{"compound": "MgCdS₂", "space_group": "R3m, No. 160", "system": "pressurized to 6 GPa", "method": "r²SCAN", "ΔV/V [%]": -7.977}
{"compound": "ZrCoZn₁₁", "space_group": "C2/m, No. 12", "method": "r²SCAN", "site-projected magnetic moment of Zr [μ_B]": 0.06, "site-projected magnetic moment of Co [μ_B]": 1.25}
{"compound": "Mg₄Pd₃Pt₂", "space_group": "P-3m1, No. 164", "method": "r²SCAN", "average Mg Bader charge [e]": 1.60, "average Pd Bader charge [e]": -0.97, "average Pt Bader charge [e]": -1.74}
{"compound": "Al2GaPAs2", "space_group": "Imm2", "system": "+6.75% shear strain between [100] and [001]", "method": "rev-vdW-DF2", "hole effective mass (harmonic mean over directions) [m_0]": 0.217, "total energy per atom referenced to zero strain [meV atom⁻¹]": 17.58, "shear component of the stress tensor [GPa]": 3.699}
{"compound": "Tl2YGaCl6", "space_group": "R-3", "method": "r²SCAN+rVV10", "atomic volume [Å³ per atom]": 29.8}
{"compound": "Ni₆GeO₈", "space_group": "Fm-3m, No. 225", "method": "r²SCAN+U", "bulk modulus K [GPa]": 186}
{"compound": "Sc₆AlGaO", "space_group": "P4/nmm, No. 129", "method": "HSE03+SOC", "mean density of states in a window of roughly ±0.4 eV centred on E_F [states/eV per atom]": 0.868}
{"compound": "PbUSn₂S₆", "space_group": "R3, No. 146", "method": "r²SCAN+rVV10", "energy above the ground-state hull [meV atom⁻¹]": 153, "cohesive energy per atom [eV per atom]": 4.24, "density ρ [g/cm3]": 5.51, "formation energy per atom including spin-orbit coupling [eV per atom]": -0.778}